Computed values

monoclinic La2Ir2Ge [C2/c] was studied in r2SCAN, where its real part of the dielectric function at 633 nm equals 4.2 and its absorptive part ε_2 of the complex permittivity for 633 nm light equals 19.

rhombohedral MgScCoNi3 [R3m] was studied in LDA (remark: doubtful: it includes the strain energy of another functional's geometry), where its enthalpy of formation equals -0.4 eV per atom.

trigonal NaMgNiAtO6 [P312] was studied in r2SCAN+U, where its main component V_zz of the EFG tensor at At equals 7.45 ×10²¹ V/m², its electric field gradient asymmetry η at the astatine nucleus equals 0.00, its main component V_zz of the EFG tensor at O equals 13.5 ×10²¹ V/m², its electric field gradient asymmetry η at the oxygen nucleus equals 0.36, its magnitude of e²qQ/h at the O site equals 8.37 MHz and its highest O NQR frequency equals 2.45 MHz.

SrCaBr2 [R-3m] (+3% uniaxial strain along [1-100], other dimensions held) was studied in HSE06, where its electronic density of states near the Fermi level (within about 0.2 eV) equals 0.291 states/eV per atom, its mean carrier speed at the Fermi energy equals 4.774 10⁵ m/s, its elastic strain energy equals 2.505 meV/atom and its uniaxial stress (+ tensile, − compressive) equals 0.622 GPa.

Within r2SCAN+rVV10 shifted to the HSE06 gap, BaGaSb [P3m1] is found to have a computed absorption threshold measured from the band-gap energy of 0.47 eV, a direct optical absorption onset E_onset at 10 μm⁻¹ of 0.87 eV, an absorption coefficient at 589 nm from direct transitions of 40 per μm and an ideal solar cell efficiency η (thickness L = 0.5 μm, direct absorption) of 7.0 %.

monolayer WSi2N4 on Ti(0001) was studied in r2SCAN+rVV10 with HSE06 band edges (remark: this method failed a lab check: a barrier's change between two contacts, against spectra), where its electron barrier height equals 0.777 eV and its hole barrier height equals 1.92 eV.

Within r2SCANh, Lu4As2O9 [P1] is found to have a magnetization M of 0.0 μ_B/atom.

rhombohedral ordered Ba0.5Sr0.5O [R-3m] was studied in r2SCAN, where its electron effective mass m_n* (density of states) equals 1.2 mₑ, its 300 K effective density of conduction-band states N_C equals 3.4e+19 per cm³, its CB1–CB2 separation equals 3.23 eV, its hole effective mass equals 1.9 mₑ, its m_dh* equals 6.7 mₑ and its effective valence band density of states (300 K) equals 4.3e+20 per cm³.

a cubic MgAl2O4(111)/orthorhombic ScAlN2(100) [wurtzite (11-20)] stack was studied in r2SCAN+rVV10 with HSE06 band edges, where its valence-band offset (MgAl2O4 minus ScAlN2) equals -3.27 eV and its conduction-band offset (MgAl2O4 minus ScAlN2) equals -0.206 eV.

Within r2SCAN, hexagonal BaPuN2 [P6_3/mmc] is found to have a computed band gap E_g of the nonmetallic spin channel of 1.28 eV.

orthorhombic ordered Mg0.5Zn0.5Se [Pnma] was studied in r2SCAN+rVV10 shifted to the HSE06 gap, where its refractive index n_a at 589 nm equals 2.27, its n_b(589 nm) equals 2.25 and its refractive index n in the crystallographic c direction at λ = 589 nm equals 2.18.

tetragonal CdBeO2 (1 0 2) [I-42d] (O termination above Cd2Be2O2, from the bulk band edges) was studied in r2SCAN, where its surface ionization potential equals 6.4 eV.

monoclinic Al3GaN3P [Cm] was studied in r2SCAN, where its hole effective mass (harmonic mean over directions) equals 0.366 mₑ and its energy relative to the Pm ordering equals -1.632 meV/atom.

Within r2SCAN+rVV10, monoclinic SbAsP2 [Cm] (at T = 600 K) is found to have a median free path of the heat carriers of 28 nm, a median v_g (heat carriers) of 2.2 km/s and a κ-weighted median phonon relaxation time of 11 ps.

Within r2SCAN+rVV10, triclinic C15H18N2 [P-1] is found to have an effective mass of electrons at an angle of 21° to the normal of the (100) plane of 2.9 mₑ, an effective mass m_n* for electrons 17° away from the c axis of 3.5 mₑ and an electron effective mass at 13° from the normal to the ac plane of 8.3 mₑ.

Se_I in monoclinic rhenium triiodide (ReI3) [P2_1/m] (2e Wyckoff site, (x, y, z) = (0.46, 0.25, 0.56)) was studied in r2SCAN+rVV10 with HSE06 band edges, where its number of unpaired spins in charge state 0 equals 1 and its number of unpaired spins in charge state -1 equals 0.00.